Computed values

* Sc2NiZn (P4/mmm, tetragonal): r2SCAN meta-GGA Sc 3d partial density of states at the Fermi level per eV per Sc atom 0.65, Ni 3d partial density of states at the Fermi level per eV per Ni atom 0.40, Zn 3d partial density of states at the Fermi level per eV per Zn atom 0.013
* BaSrCuSi3 (Fmmm, orthorhombic): r2SCAN meta-GGA Ba 5d partial density of states at the Fermi level per eV per Ba atom 0.15, Sr 4d partial density of states at the Fermi level per eV per Sr atom 0.18, Cu 3d partial density of states at the Fermi level per eV per Cu atom 0.039, Si 3p partial density of states at the Fermi level per eV per Si atom 0.15
* WRhB (Cmcm, orthorhombic): r2SCAN meta-GGA W 5d partial density of states at the Fermi level per eV per W atom 0.67, Rh 4d partial density of states at the Fermi level per eV per Rh atom 0.85, B 2p partial density of states at the Fermi level per eV per B atom 0.077
* SrAu3Al4 (P4/mmm, tetragonal): r2SCAN meta-GGA Sr 4d partial density of states at the Fermi level per eV per Sr atom 0.46, Au 5d partial density of states at the Fermi level per eV per Au atom 0.080, Al 3p partial density of states at the Fermi level per eV per Al atom 0.38